Calculated properties

- RuSi₃ [#15]: DFT (r2SCAN) V/N 14 Å3/atom
- La₃PdGe₂ [#62]: DFT (r2SCAN) V/N 27 Å3/atom
- CrSn₂Se₄ [#55]: DFT (r2SCAN) V/N 26 Å3/atom
- Nb₈Pd [#139]: DFT-PBEsol V/N 17 Å3/atom
- Cu₄Al₂InBS₈ [#5]: PET-OMAD-S (machine-learned potential) V/N 18 Å3/atom
- Ru₂GeAs [#26]: DFT (r2SCAN) V/N 15 Å3/atom
- ScMgIn [#194]: DFT (r2SCAN) V/N 22 Å3/atom
- BaCuZn [#187]: DFT (r2SCAN) V/N 26 Å3/atom
- Ba₁₆Zr₃Ti₁₂RuO₄₈ [#1]: HSEsol V/N 13 Å3/atom
- Sc₄Ag₂InAl [#166]: DFT (r2SCAN) V/N 21 Å3/atom
- Hf₆NiSb₂ [#189]: DFT (r2SCAN) V/N 20 Å3/atom
- InGaAlVAs₄ [#6], +0.8% uniaxial strain along [100]: SevenNet-0 (machine-learned potential) V/N 25 Å3/atom
- La₄RuAu₃ [#123]: DFT (r2SCAN) V/N 26 Å3/atom
- Ag₅FCl₄ [#139]: PET-OMAD-S (machine-learned potential) V/N 20 Å3/atom
- TaRe₂S₃Se₃ [#8]: rev-vdW-DF2 V/N 19 Å3/atom
- Y₆MgNi₂ [#71]: DFT (r2SCAN) V/N 26 Å3/atom
- BiInTeO6 [P312]: r2SCAN+rVV10 V/N 14 Å3/atom
- KAgCu₂Cl₄ [#23]: r2SCAN+rVV10 V/N 23 Å3/atom
- Sr4Ag3Ga [Pmm2]: DFT (r2SCAN) V/N 32 Å3/atom
- Ti₅TaAl₂C₄ [#156]: DFT (r2SCAN) V/N 13 Å3/atom
- VAl [#8]: DFT (r2SCAN) V/N 14 Å3/atom
- ZnAl₂B₆ [#191], P6/mmm order with 50% unlike pairs: DFT-PBEsol V/N 9 Å3/atom
- CoPt₂ [#71]: r2SCAN-L V/N 14 Å3/atom
- CuAuIn₂Te₄ [#121]: r2SCAN+rVV10 V/N 31 Å3/atom